At the r²SCAN level, Al₂Pd₂Ba in I4/mmm, tetragonal shows a solar absorptance αs (flat surface) of 29 %, a plasmonic FOM (−Re ε/Im ε) at 633 nm of 1.27, a R at 633 nm of 75 %, a light transmittance τv of a layer of thickness 10 nm under daylight illumination of 39 % and a difference in %R between polarizations (λ = 633 nm) of 1 points. According to r2SCAN+rVV10, MgCuGa in Pnma has a solar absorptance αs (flat surface) of 28 %, a plasmonic FOM (−Re ε/Im ε) at 633 nm of 0.49, a R at 633 nm of 68 %, a light transmittance τv of a layer of thickness 10 nm under daylight illumination of 18 %, a difference in %R between polarizations (λ = 633 nm) of 6 points and an average interband ε2 from 800 to 2500 nm of 54.0. At the r²SCAN level, α-Pd₃Nb shows a solar absorptance αs (flat surface) of 43 %, a plasmonic FOM (−Re ε/Im ε) at 633 nm of 0.00, a R at 633 nm of 56 %, a light transmittance τv of a layer of thickness 10 nm under daylight illumination of 14 %, a difference in %R between polarizations (λ = 633 nm) of 1 points and a principal plasma energy ratio ħω_p,mid/ħω_p,max of 1. According to r²SCAN, Chevrel phase Mo₆NaS₈ has a solar absorptance αs (flat surface) of 62 %, a light transmittance τv of a layer of thickness 200 nm under daylight illumination of 0.0 %, a principal plasma energy ratio ħω_p,mid/ħω_p,max of 0.81, a R at 555 nm of 37 %, a plasmonic FOM (−Re ε/Im ε) at 555 nm of 0.00 and a difference in %R between polarizations (λ = 555 nm) of 6 points. At the r2SCAN+rVV10 level, CsTh2Se6 in Immm shows a solar absorptance αs (flat surface) of 63 %, a plasmonic FOM (−Re ε/Im ε) at 633 nm of 0.00, a R at 633 nm of 34 % and a difference in %R between polarizations (λ = 633 nm) of 41 points. At the r²SCAN level, AlNiYSi in Cmcm, orthorhombic shows a solar absorptance αs (flat surface) of 44 %, a plasmonic FOM (−Re ε/Im ε) at 633 nm of 0.00 and a R at 633 nm of 45 %.